r2SCAN+rVV10 with HSE06 band edges gives a platinum(110)/indium antimonide (110) Schottky contact (remark: this method failed a lab check: a barrier's change between two metals on one substrate) an electron barrier of -0.152 eV and a hole barrier of 0.240 eV.

r2SCAN with HSE06 band edges gives VPt2/silicon(111) (remark: this method failed its lab check) an electron barrier of 0.75 eV and a hole barrier of 0.37 eV.

r2SCAN+rVV10 with HSE06 band edges gives P4/mmm Sr2Nb5O9(001) on I-43d Th3P4(100) (remark: this method failed a lab check: a barrier's change between two metals on one substrate) an electron barrier of 0.156 eV and a hole barrier of 0.391 eV.

r2SCAN+rVV10 with HSE06 band edges predicts that Cmcm CaAg(111) on Fm-3m CaO(100) (remark: this method failed a lab check: a barrier's change between two metals on one substrate) has an electron barrier of 1.51 eV and a hole barrier of 3.80 eV.

r2SCAN+rVV10 with HSE06 band edges gives a titanium nitride (001) coating on zinc gallate (001) (spinel structure) an electron barrier of -0.19 eV.

r2SCAN with HSE06 band edges predicts that TiGa3 on AlGaN2(10-10) (remark: this method failed its lab check) has an electron barrier of 1.29 eV and a hole barrier of 2.89 eV.

r2SCAN+rVV10 with HSE06 band edges predicts that a LiTl(100)/trigonal germanium dioxide (10-11) Schottky contact (remark: this method failed a lab check: a barrier's change between two metals on one substrate) has an electron barrier of 0.22 eV and a hole barrier of 5.21 eV.

r2SCAN+rVV10 with HSE06 band edges predicts that P-3m1 Ti2O(10-10) on Cmce FeSi2(201) (remark: this method failed a lab check: a barrier's change between two metals on one substrate) has an electron barrier of 1.09 eV and a hole barrier of 0.53 eV.